Ta2Ni9Ir (P-1) was studied in DFT (r2SCAN), where its formation energy relative to the convex hull equals 121 meV atom⁻¹, its atomization energy per atom equals 5.57 eV/atom, its DOS(E_F) equals 0.81 per eV per atom, its Sommerfeld constant without mass enhancement equals 22.9 mJ/(mol K²), its ρ equals 12.53 g/cm3 and its formation enthalpy with spin-orbit coupling equals -0.162 eV/atom. Within r2SCAN+rVV10, Sb4Te2S (R-3m) is found to have a formation energy relative to the convex hull of 15 meV atom⁻¹, an atomization energy per atom of 2.88 eV/atom, a DOS(E_F) of 0.009 per eV per atom, a Sommerfeld constant without mass enhancement of 0.14 mJ/(mol K²), a ρ of 6.04 g/cm3 and a formation enthalpy with spin-orbit coupling of -0.117 eV/atom. Rh2ZnIn2 (P4/mbm) was studied in DFT (r2SCAN), where its formation energy relative to the convex hull equals 40 meV atom⁻¹, its atomization energy per atom equals 3.87 eV/atom, its DOS(E_F) equals 0.42 per eV per atom, its Sommerfeld constant without mass enhancement equals 5.00 mJ/(mol K²) and its ρ equals 9.67 g/cm3. BaAlSn (P6_3/mmc) was studied in DFT (r2SCAN), where its formation energy relative to the convex hull equals 8 meV atom⁻¹, its atomization energy per atom equals 3.53 eV/atom, its DOS(E_F) equals 0.55 per eV per atom, its Sommerfeld constant without mass enhancement equals 3.90 mJ/(mol K²), its ρ equals 4.81 g/cm3 and its formation enthalpy with spin-orbit coupling equals -0.570 eV/atom. Cr3GaN (P-4m2) was studied in DFT (r2SCAN), where its formation energy relative to the convex hull equals 41 meV atom⁻¹, its atomization energy per atom equals 3.97 eV/atom, its DOS(E_F) equals 0.48 per eV per atom, its Sommerfeld constant without mass enhancement equals 5.70 mJ/(mol K²) and its ρ equals 6.35 g/cm3. MoRhPd4 (P2/m) was studied in DFT (r2SCAN), where its formation energy relative to the convex hull equals 85 meV atom⁻¹, its atomization energy per atom equals 4.63 eV/atom, its DOS(E_F) equals 0.89 per eV per atom, its Sommerfeld constant without mass enhancement equals 12.60 mJ/(mol K²) and its ρ equals 11.74 g/cm3. Within DFT (r2SCAN), Ba8Pd2PtIn (P2/m) is found to have a formation energy relative to the convex hull of 69 meV atom⁻¹, an atomization energy per atom of 3.17 eV/atom, a DOS(E_F) of 0.57 per eV per atom, a Sommerfeld constant without mass enhancement of 16.2 mJ/(mol K²), a ρ of 4.65 g/cm3 and a formation enthalpy with spin-orbit coupling of -0.440 eV/atom. MoSn2 (I4/mcm) was studied in DFT (r2SCAN), where its formation energy relative to the convex hull equals 68 meV atom⁻¹, its atomization energy per atom equals 3.98 eV/atom, its DOS(E_F) equals 0.40 per eV per atom, its Sommerfeld constant without mass enhancement equals 2.85 mJ/(mol K²), its ρ equals 8.88 g/cm3 and its formation enthalpy with spin-orbit coupling equals 0.070 eV/atom. Within DFT (r2SCAN), Ca6Rh2Au (Immm) is found to have a formation energy relative to the convex hull of 45 meV atom⁻¹, an atomization energy per atom of 3.40 eV/atom, a DOS(E_F) of 0.49 per eV per atom, a Sommerfeld constant without mass enhancement of 10.44 mJ/(mol K²), a ρ of 4.37 g/cm3 and a formation enthalpy with spin-orbit coupling of -0.418 eV/atom. Sc4MgRh5 (P4/mmm) was studied in DFT (r2SCAN), where its formation energy relative to the convex hull equals 9 meV atom⁻¹, its atomization energy per atom equals 5.49 eV/atom, its DOS(E_F) equals 0.26 per eV per atom, its Sommerfeld constant without mass enhancement equals 6.2 mJ/(mol K²) and its ρ equals 7.38 g/cm3. In experiments on AuZn3 (Pm-3n), the formation enthalpy is -93.8 kJ/mol (298 K). Within DFT (r2SCAN), AuZn3 (Pmmn) is found to have a formation energy relative to the convex hull of 12 meV atom⁻¹, an atomization energy per atom of 2.13 eV/atom, a DOS(E_F) of 0.21 per eV per atom, a Sommerfeld constant without mass enhancement of 2.00 mJ/(mol K²), a ρ of 11.03 g/cm3 and a formation enthalpy with spin-orbit coupling of -0.178 eV/atom. Mo3Cr3Ga2 (Pmm2) was studied in DFT (r2SCAN), where its formation energy relative to the convex hull equals 115 meV atom⁻¹, its atomization energy per atom equals 4.14 eV/atom, its DOS(E_F) equals 0.47 per eV per atom, its Sommerfeld constant without mass enhancement equals 8.80 mJ/(mol K²) and its ρ equals 8.56 g/cm3.